{"formula": "As2La4SeTe", "sg": "P2/m, #10", "xc": "r2SCAN+rVV10", "band center ε_4p − E_F of occupied Se states [eV]": -4.06}
{"formula": "Ga5Pd", "sg": "I4/mcm, #140", "xc": "r2SCAN meta-GGA", "free-carrier plasma energy without interband screening [eV]": 5.16, "lowest of the three principal unscreened plasma energies [eV]": 3.86, "position of the lowest plasmon resonance [eV]": 14.91, "plasmonic FOM (−Re ε/Im ε) at 633 nm": 0.28, "α_s (opaque sample) [%]": 29, "T_lum (film thickness 10 nm) [%]": 9}
{"formula": "brannerite-type CdO6V2", "xc": "r2SCAN meta-GGA", "conduction-band effective mass [m_e]": 2.60}
{"formula": "P4Pd7Y3", "sg": "C2/m, #12", "xc": "r2SCAN meta-GGA", "calculated VBM–CBM gap [eV]": 0.00}
{"formula": "Cl8MgSn3", "sg": "C222, #21", "xc": "r2SCAN+rVV10", "calculated smallest same-k valence-to-conduction gap with SOC [eV]": 1.86}
{"formula": "In2NbRu8Sc5", "sg": "P2/m, #10", "xc": "r2SCAN meta-GGA", "Nb-site bond length averaged over the 8 nearest neighbours [Å]": 2.697}
{"formula": "B2F7Hg2", "sg": "P-1, #2", "xc": "r2SCAN+rVV10", "volume per atom [Å³/atom]": 14.7}
{"formula": "ErGaS5Sr2", "sg": "Cmc21, #36", "xc": "r2SCAN meta-GGA", "E_f [eV per atom]": -2.03}